Simulation summary

r2SCAN+rVV10 run on In3GaSb4 (space group P-43m), at 300 K finished: force from third-order IFCs as % of that from second-order IFCs at classical thermal displacements = 18, percent 4-phonon contribution to τ⁻¹ of heat-carrying phonons = 20, percentage contribution of tunneling to thermal conductivity = 1
DFT (r2SCAN) run on Sc₄BCl₆ (space group #55), T/K = 300 finished: force from third-order IFCs as % of that from second-order IFCs at classical thermal displacements = 18, percent 4-phonon contribution to τ⁻¹ of heat-carrying phonons = 6, percentage contribution of tunneling to thermal conductivity = 3
DFT (r2SCAN) run on Er₃CeS₆ (space group #11), T/K = 600 finished: force from third-order IFCs as % of that from second-order IFCs at classical thermal displacements = 24, percent 4-phonon contribution to τ⁻¹ of heat-carrying phonons = 9, percentage contribution of tunneling to thermal conductivity = 15
r2SCAN+U run on MnSO4 (space group Cmcm), at 300 K finished: force from third-order IFCs as % of that from second-order IFCs at classical thermal displacements = 12, percent 4-phonon contribution to τ⁻¹ of heat-carrying phonons = 14, percentage contribution of tunneling to thermal conductivity = 8
r2SCAN+rVV10 run on Bi2Ge3Se6 (space group R3m), at 300 K finished: force from third-order IFCs as % of that from second-order IFCs at classical thermal displacements = 20, percent 4-phonon contribution to τ⁻¹ of heat-carrying phonons = 8, percentage contribution of tunneling to thermal conductivity = 11
DFT (r2SCAN) run on pyrochlore Y₂Ge₂O₇, T/K = 600 finished: force from third-order IFCs as % of that from second-order IFCs at classical thermal displacements = 17, percent 4-phonon contribution to τ⁻¹ of heat-carrying phonons = 12, percentage contribution of tunneling to thermal conductivity = 21
DFT (r2SCAN) run on Ni₄TiZr₂Sb₄ (space group #121), T/K = 600 finished: force from third-order IFCs as % of that from second-order IFCs at classical thermal displacements = 19, percent 4-phonon contribution to τ⁻¹ of heat-carrying phonons = 5, percentage contribution of tunneling to thermal conductivity = 5
r2SCAN+rVV10 run on CdCuAgGeSe₄ (space group #82), T/K = 300 finished: force from third-order IFCs as % of that from second-order IFCs at classical thermal displacements = 23, percent 4-phonon contribution to τ⁻¹ of heat-carrying phonons = 30, percentage contribution of tunneling to thermal conductivity = 11
DFT (r2SCAN) run on PdP₂O₆ (space group #53), T/K = 600 finished: force from third-order IFCs as % of that from second-order IFCs at classical thermal displacements = 18, percent 4-phonon contribution to τ⁻¹ of heat-carrying phonons = 25, percentage contribution of tunneling to thermal conductivity = 7
r2SCAN+rVV10 run on Ba₂CN₂Cl₂ (space group #12), T/K = 300 finished: force from third-order IFCs as % of that from second-order IFCs at classical thermal displacements = 17
r2SCAN+U run on CrYTeO₆ (space group #163), T/K = 600 finished: force from third-order IFCs as % of that from second-order IFCs at classical thermal displacements = 19, percent 4-phonon contribution to τ⁻¹ of heat-carrying phonons = 6, percentage contribution of tunneling to thermal conductivity = 7
DFT (r2SCAN) run on morinite (NaCa₂Al₂(PO₄)₂(OH)F₄·2H₂O), T/K = 600 finished: force from third-order IFCs as % of that from second-order IFCs at classical thermal displacements = 21, percent 4-phonon contribution to τ⁻¹ of heat-carrying phonons = 13, percentage contribution of tunneling to thermal conductivity = 46
DFT (r2SCAN) run on MgSiF₆ (space group #148), T/K = 300 finished: force from third-order IFCs as % of that from second-order IFCs at classical thermal displacements = 14, percent 4-phonon contribution to τ⁻¹ of heat-carrying phonons = 27, percentage contribution of tunneling to thermal conductivity = 3
r2SCAN+rVV10 run on Pt₂NiSe₆ (space group #12), T/K = 600 finished: force from third-order IFCs as % of that from second-order IFCs at classical thermal displacements = 22, percent 4-phonon contribution to τ⁻¹ of heat-carrying phonons = 11, percentage contribution of tunneling to thermal conductivity = 1
r2SCAN+U+rVV10 run on CdI2-type TiCl₂, T/K = 300 finished: force from third-order IFCs as % of that from second-order IFCs at classical thermal displacements = 23, percent 4-phonon contribution to τ⁻¹ of heat-carrying phonons = 10, percentage contribution of tunneling to thermal conductivity = 1
DFT (r2SCAN) run on MgBaSi (space group #62), T/K = 300 finished: force from third-order IFCs as % of that from second-order IFCs at classical thermal displacements = 18, percent 4-phonon contribution to τ⁻¹ of heat-carrying phonons = 8, percentage contribution of tunneling to thermal conductivity = 5